Calculations on Zr2Nb6In (I4/mmm, no. 139) with r2SCAN yield a unit cell volume (Z = 2) of 351.7 Å³.